Simulation summary

## strontium zinc germanide (SrZn4Ge3) [#123]
r2SCAN results
average DOS within approximately ±0.4 eV of the Fermi level: 0.200 states/eV per atom

## titanium iron phosphide (TiFeP) [#189], point defect S_P (next to 3 Fe and 6 Ti), sublattice concentration 1/9
r2SCAN results
average DOS within approximately ±0.4 eV of the Fermi level: 0.651 states/eV per atom

## Mg-Ni-Cu compound Mg2NiCu3 [#166], point defect Ca_Mg, sublattice concentration 1/8
PBEsol results
average DOS within approximately ±0.4 eV of the Fermi level: 0.399 states/eV per atom

## Zr-Ti-Mn-Rh compound Zr2Ti2Mn3Rh [#123], (4+4) SL
PBEsol results
remark: doubtful: it relaxed to a cell whose proportions differ from the given one's by over 8%
average DOS within approximately ±0.4 eV of the Fermi level: 0.879 states/eV per atom
near-EF spin polarization: -29.15 %
max. atomic spin moment ms: 0.941 μ_B

## D019 MoCo3 [#194], point defect Zr_Co, sublattice concentration 1/18
PBEsol results
average DOS within approximately ±0.4 eV of the Fermi level: 1.075 states/eV per atom
near-EF spin polarization: -0.03 %
max. atomic spin moment ms: 0.121 μ_B

## Y-Sc-Ag compound Y2ScAg [#123], point defect Cd_Sc, sublattice concentration 1/8
PBEsol results
average DOS within approximately ±0.4 eV of the Fermi level: 1.353 states/eV per atom

## ordered Sn0.75Si0.75Ge0.5C [#8], (001) in-plane biaxial strain of -0.8%
PBEsol results
average DOS within approximately ±0.4 eV of the Fermi level: 0.192 states/eV per atom
elastic strain energy: 1.383 meV per atom
average in-plane stress (σxx + σyy)/2 (tensile > 0): -1.580 GPa

## Hf5Ti3C2N4 [P1]
HISS results
average DOS within approximately ±0.4 eV of the Fermi level: 0.240 states/eV per atom